Computed values

Q: What does r2SCAN meta-GGA give for barium tetragermanate-type BaSi4O9 (space group P321)?
A: The bulk modulus is 121 GPa.

Q: What does r2SCAN meta-GGA give for Ca2Cu3AgGe4 (space group P-4m2)?
A: The shear modulus is 29.0 GPa, the Young's modulus is 78.0 GPa, the Poisson ratio is 0.34, the density is 6.17 g/cm³, the hydrostatic bulk modulus is 82.4 GPa and the universal anisotropy index is 0.11.

Task: estimate the SevenNet-0+D3(BJ) (machine-learned potential) result for WMoP2Br2 (space group P3m1) (remark: doubtful: it relaxed to a cell whose proportions differ from the given one's by over 8%).
Answer: elastic constant C44 5.93 GPa, highest zone-centre vibration of the computed cell 475.0 cm⁻¹ and Poisson's ratio (Hill average) 0.367

Task: estimate the r2SCAN+U result for Mn3Sn(PO4)4 (space group Pm).
Answer: elastic constant (C46) 1.6 GPa

Q: What does r2SCAN+SOC give for CaMgNiH4 (space group P2_13)?
A: The valence spin splitting is 8 meV and the conduction spin splitting is 4 meV.

Q: What does r2SCAN meta-GGA give for pyrochlore Tm2Sn2O7?
A: The mean phonon frequency (Tm) is 115 cm-1, the mean phonon frequency (Sn) is 226 cm-1 and the mean phonon frequency (O) is 445 cm-1.

Q: What does r2SCAN+rVV10 give for KLaSe4 (space group P4/nbm)?
A: The calculated band gap is 1.11 eV.

Q: What does r2SCAN meta-GGA give for LaIrAsO (space group P4/nmm)?
A: The resistivity times mean free path along worst axis is 397 ×10⁻¹⁶ Ω m².

Q: What does r2SCAN meta-GGA give for NdIr2Si2 (space group P4/nmm) (remark: metallic, and in good metals electrons carry most of the heat)?
A: The electronic thermal conductivity by Wiedemann Franz at 300 K is 18 W/(m K), the bulk over shear modulus is 2.54, the longitudinal sound speed is 5.00 km/s, the transverse sound speed is 2.54 km/s, the mean sound speed is 2.85 km/s, the Debye temperature is 329 K and the minimum lattice thermal conductivity is 0.84 W/(m K).

Task: estimate the r2SCAN+rVV10 result for C6H3N3O2S (space group P2_1/c).
Answer: formation energy 0.04 eV/atom

Q: What does r2SCAN meta-GGA give for CoRuGa2 (space group P4/mmm)?
A: The nearest neighbours (Co–Ga) is 2.52 Å and the nearest neighbours (Ru–Ga) is 2.57 Å.

Q: What does r2SCAN meta-GGA give for CsNa2TlF6 (space group R3)?
A: The mean electron effective mass is 0.90 m_e.